Computed values

Experimentally, Fe4N (Pm-3m) has a formation enthalpy of -2.55 kcal/mol (298 K). HSE06+D3 predicts that roaldite (tetrairon mononitride) has a formation energy of -0.1 eV/atom.

r2SCAN+D3(BJ) gives Ca2AuP (Fm-3m) a formation energy of -1.1 eV/atom.

PBEsol predicts that Ca2O2Br2Cl (No. 8) has a formation energy of -1.8 eV/atom.

r²SCAN gives Ba5SrO6 (No. 12) a formation energy of -2.8 eV/atom.

Experiment gives Cr3Si (Pm-3n) a formation enthalpy of -30 kcal/mol, or -0.325 eV/atom (298 K). r²SCAN predicts that A15 trichromium silicide has a formation energy of -0.1 eV/atom.

r²SCAN gives V4AlC2P (No. 187) a formation energy of -0.7 eV/atom.

HSE06 predicts that Mg3S2Se (No. 160) has a formation energy of -1.5 eV/atom.

r2SCAN+rVV10 gives Co2PtTe6 (No. 162) a formation energy of -0.3 eV/atom.

B3LYP gives spinel mercury thiochromite a formation energy of -0.8 eV/atom.

r²SCAN predicts that TlVTeO6 (No. 149) has a formation energy of -1.6 eV/atom.

vdW-DF-cx gives Cs2CdGe3Se8 (No. 19) a formation energy of -0.6 eV/atom.

r2SCAN+rVV10 gives Ba2PtBi6 (No. 164) a formation energy of -0.5 eV/atom.

vdW-DF-cx gives Bi7O5F11 (No. 5) a formation energy of -2.1 eV/atom.

r²SCAN gives RbK2OCl (No. 127) a formation energy of -1.6 eV/atom.

r²SCAN gives ZrCo2P2 (P-3m1) a formation energy of -0.9 eV/atom.

r2SCAN+rVV10 gives C12F10 (perfluorobiphenyl) (No. 43) a formation energy of -0.8 eV/atom.

WC predicts that ordered Cd0.8Hg0.2S (No. 44) has a formation energy of -0.6 eV/atom.

vdW-DF2 predicts that TlCdCrI6 (P312) (remark: doubtful: it includes the strain energy of another functional's geometry) has a formation energy of -0.8 eV/atom.

MACE-MPA-0 (machine-learned potential) gives In4Al2N5P (No. 156) (remark: doubtful: it includes the strain energy of another functional's geometry) a formation energy of -0.3 eV/atom.

SevenNet-0 (machine-learned potential) gives NaGaSi (P63/mmc) a formation energy of 0.0 eV/atom.

r²SCAN predicts that La4Au3Zn (Pmm2) has a formation energy of -0.7 eV/atom.

r²SCAN gives YCu4Al8Si (No. 139) a formation energy of -0.3 eV/atom.

r²SCAN predicts that Mg2NiAl3 (P63/mmc) has a formation energy of -0.3 eV/atom.

r²SCAN predicts that Zr5CuSb3 (P63/mcm) has a formation energy of -0.8 eV/atom.